According to r²SCAN+rVV10, CdCsSb [#198] has a cell volume V (Z = 4) of 469.3 Å³.
According to PBEsol+D4, CsHF [#12] has a cell volume V (Z = 4) of 263.4 Å³ and a volume per atom of 21.95 Å³.
At the GFN1-xTB (tight binding) level, Sn2Si3 [#44] shows a cell volume V (20 atoms) of 520.1 Å³ and a volume per atom of 26.00 Å³.
At the PET-MAD-S 1.6 (machine-learned potential) level, GaAl3P2As2 [P3m1] shows a cell volume V (8 atoms) of 173.4 Å³.
At the DFT-LDA level, MoZnN2 [#194] shows a cell volume V (8 atoms) of 76.18 Å³ and a volume per atom of 9.522 Å³.
At the rVV10 level, ZnSe2C2O6F6 [R-3] shows a cell volume V (hexagonal axes) of 730.6 Å³, a number of atoms in the cell of 51 and a volume per atom of 14.33 Å³.
At the r²SCAN+U level, Mn15LiO32 [#69] shows a cell volume V of 1786 Å³ and a number of formula units Z of 4.
At the HSEsol level, Be2AuNaAs2 [#164] shows a cell volume V of 101.4 Å³ and a number of atoms in the cell of 6.